DFT results

With DFT (PBEsol), we obtain for La2TaNbS8 (C2) a unit-cell volume (24 atoms) of 543.4 Å³.
With r2SCAN meta-GGA, we obtain for SrRuFeB2 (I-4m2) a cell volume (10 atoms) of 156.8 Å³.
Calculations on CaAlF6 (Fm-3m) with PET-MAD-S 1.6 (machine-learned potential) yield a unit cell volume (32 atoms) of 527.4 Å³ and a volume per atom of 16.48 Å³.
With DFT (PBEsol), we obtain for CoNi3 (I4/mmm) a unit cell volume of 82.91 Å³, a number of atoms in the cell of 8 and a volume per atom of 10.36 Å³.
Calculations on Ga4Se3S (Pm) with DFT-LDA yield a unit-cell volume of 181.5 Å³ and a number of formula units Z of 1.
Calculations on AuAgO (Cmme) with SevenNet-l3i5 (machine-learned potential) (remark: doubtful: it relaxed to a cell whose proportions differ from the given one's by over 8%) yield a cell volume V (Z = 4) of 220.3 Å³.
Calculations on CaFeMnGe2 (I-4m2) with r2SCAN meta-GGA yield a unit cell volume of 179.6 Å³, a number of atoms in the cell of 10 and a volume per atom of 17.96 Å³.
With r2SCAN meta-GGA, we obtain for Ti2CaPbO6 (P4/mmm) a unit cell volume (Z = 1) of 118.1 Å³ and a volume per atom of 11.81 Å³.
With SevenNet-0 (machine-learned potential), we obtain for Cd3Cu3P4 (P-43m) a volume of the unit cell of 190.0 Å³ and a number of formula units Z of 1.
With r2SCAN meta-GGA, we obtain for ReTaSi (P-62m) a unit cell volume (9 atoms) of 132.7 Å³.
Calculations on W3Hf3C5 (Cm) with PET-OMat-S (machine-learned potential) yield a cell volume of 269.9 Å³ and a number of atoms in the cell of 22.
Calculations on Sc2CuInO4 (P-6m2) with PET-OMAD-S (machine-learned potential) yield a unit-cell volume (Z = 1) of 107.4 Å³.